- NaLa₂(CO₃)₃F (P6̄m2, no. 187): r2SCAN position of the strongest infrared absorption band 1381 cm-1, intensity of the strongest infrared line 5821 km/mol, infrared intensity sum 12205 km/mol, highest LO frequency of the IR-active modes 1568 cm-1
- BaPd4As3 (P4/mmm): r2SCAN ΔHf -0.63 eV/atom
- CuHg₂InS₄ (Pmn2₁, no. 31): HSE06 calculated smallest valence-to-conduction band separation at the same k-point 0.72 eV, calculated SOC-corrected band gap 0.72 eV, calculated Eg^dir (with SOC) 0.72 eV
- Y₆AsS₅ (C2/m, no. 12): r2SCAN minimum Y–S interatomic distance 2.77 angstrom, minimum Y–As interatomic distance 2.81 angstrom
- Cs₂Zn₃AcF₁₂ (R3̄m, no. 166): HSE06 largest sphere-integrated Zn moment magnitude 0.10 μ_B
- K₂Zn₂O₃ (P2₁/c, no. 14): r2SCAN effective electron mass in the b direction 0.28 m0, electron m* at 11° relative to [101̄] 0.29 m0, electron m* at 6° relative to [101] 0.33 m0
- ordered NiSn₁.₂₅Ge₀.₇₅ (P4̄3m, no. 215), [001] axis strained uniaxially by +0.8%: r2SCAN lowest Γ-point phonon frequency excluding acoustic modes (imaginary reported as negative) 58.18 cm-1
- MnNiGa₂ (P4/mmm, no. 123): r2SCAN + spin-orbit coupling orbital moment μL of Ni for spins parallel to the c axis 0.007 μ_B, nickel orbital moment m_orb for S ∥ a 0.007 μ_B
- scheelite-type KTcO₄, Tc-site vanadium: r2SCAN with HSE06 band edges transition level ε(2-/-) measured from the VBM 4.69 eV
- Cd2ZnTe3 (Cc): r2SCAN and r2SCAN+rVV10 highest LO frequency of the IR-active modes 190 cm-1
- C₇H₁₁NO₄ (P2₁, no. 4): r2SCAN+rVV10 shifted to the HSE06 gap RI (long-wavelength limit) 1.63, clamped-ion dielectric permittivity ε(∞) 2.65, refractive index at 589 nm 1.64, optical anisotropy Δn in the long-wavelength limit 0.118, birefringence (λ = 589 nm) 0.125, Abbe no. 61
- Fe₂TeO₆ (P4₂/mnm, no. 136), Fe 2p XPS peak, reference: LaFePO, in space group 129: r2SCAN initial-state CLS 1.26 eV
- C₁₀H₁₁NO₂S (P1̄, no. 2): r2SCAN+rVV10 energy above the convex hull 202 meV per atom, E_coh 4.83 eV/atom, crystallographic density Dx 1.48 g/cc
- Ca(SH)I (P6₃mc, no. 186): r2SCAN+rVV10 H quadrupolar coupling magnitude 0.152 MHz, frequency of the uppermost H NQR line 0.114 MHz, S-site Vzz 15.9 ×10²¹ V/m², EFG asymmetry parameter η at the S site 0.00, S quadrupolar coupling magnitude 26.6 MHz, frequency of the uppermost S NQR line 13.3 MHz
- Pb4CdTe3S2 (Imm2): r2SCAN ΔHf -0.50 eV/atom
- NiIn₂ (P4/mmm, no. 123): PBEsol bulk elastic modulus 93 GPa